First-principles data

* CsAcGeO4 (#11): r2SCAN meta-GGA average partial charge on cesium by Bader partitioning 0.88 e, average partial charge on actinium by Bader partitioning 2.31 e, average partial charge on germanium by Bader partitioning 2.33 e, average partial charge on oxygen by Bader partitioning -1.38 e
* Sc2TaB6 (#191): r2SCAN meta-GGA average partial charge on scandium by Bader partitioning 1.57 e, average partial charge on tantalum by Bader partitioning 1.50 e, average partial charge on boron by Bader partitioning -0.77 e
* La3Rh8Pd (R-3m): r2SCAN meta-GGA average partial charge on lanthanum by Bader partitioning 1.47 e, average partial charge on rhodium by Bader partitioning -0.47 e, average partial charge on palladium by Bader partitioning -0.66 e
* HfZrTiAl (#119): r2SCAN meta-GGA average partial charge on hafnium by Bader partitioning 0.13 e, average partial charge on zirconium by Bader partitioning 0.41 e, average partial charge on titanium by Bader partitioning 0.54 e, average partial charge on aluminum by Bader partitioning -1.08 e
* RbTlSO4 (#63): r2SCAN meta-GGA average partial charge on rubidium by Bader partitioning 0.89 e, average partial charge on thallium by Bader partitioning 0.85 e, average partial charge on sulfur by Bader partitioning 4.03 e, average partial charge on oxygen by Bader partitioning -1.44 e
* zeta-MnZn13: r2SCAN meta-GGA average partial charge on manganese by Bader partitioning 0.20 e, average partial charge on zinc by Bader partitioning -0.02 e
* NiSnSe (#29): r2SCAN meta-GGA average partial charge on nickel by Bader partitioning -0.04 e, average partial charge on tin by Bader partitioning 0.63 e, average partial charge on selenium by Bader partitioning -0.59 e
* Ag2ScSn3Se6 (#12): r2SCAN meta-GGA average partial charge on silver by Bader partitioning 0.41 e, average partial charge on scandium by Bader partitioning 1.78 e, average partial charge on tin by Bader partitioning 0.99 e, average partial charge on selenium by Bader partitioning -0.93 e
* Y2Pd4GaSi3 (P-4m2): r2SCAN meta-GGA average partial charge on yttrium by Bader partitioning 1.79 e, average partial charge on palladium by Bader partitioning -1.11 e, average partial charge on gallium by Bader partitioning 0.29 e, average partial charge on silicon by Bader partitioning 0.20 e
* C2H5N2Cl (Cmc21): r2SCAN+rVV10 average partial charge on carbon by Bader partitioning 0.69 e, average partial charge on hydrogen by Bader partitioning 0.36 e, average partial charge on nitrogen by Bader partitioning -1.22 e, average partial charge on chlorine by Bader partitioning -0.76 e
* KCN (R3m): r2SCAN meta-GGA average partial charge on potassium by Bader partitioning 0.87 e, average partial charge on carbon by Bader partitioning 0.70 e, average partial charge on nitrogen by Bader partitioning -1.57 e
* Ca3Ni2Ga2 (#57): r2SCAN meta-GGA average partial charge on calcium by Bader partitioning 1.30 e, average partial charge on nickel by Bader partitioning -0.97 e, average partial charge on gallium by Bader partitioning -0.98 e
* VWCr2 (#216): r2SCAN meta-GGA average partial charge on vanadium by Bader partitioning 0.64 e, average partial charge on tungsten by Bader partitioning -0.91 e, average partial charge on chromium by Bader partitioning 0.14 e
* Hf5ZrN5 (#12): r2SCAN meta-GGA average partial charge on hafnium by Bader partitioning 1.61 e, average partial charge on zirconium by Bader partitioning 1.98 e, average partial charge on nitrogen by Bader partitioning -2.00 e
* Tl2BiGaI6 (#146): r2SCAN+rVV10 average partial charge on thallium by Bader partitioning 0.64 e, average partial charge on bismuth by Bader partitioning 1.16 e, average partial charge on gallium by Bader partitioning 0.59 e, average partial charge on iodine by Bader partitioning -0.50 e
* C5H15B10IO2 (#2): r2SCAN+rVV10 average partial charge on carbon by Bader partitioning -0.11 e, average partial charge on hydrogen by Bader partitioning -0.33 e, average partial charge on boron by Bader partitioning 0.81 e, average partial charge on oxygen by Bader partitioning -1.18 e, average partial charge on iodine by Bader partitioning -0.30 e